1. GaAlTeO6 in P42nm: HSE06 theoretical band gap 3.69 eV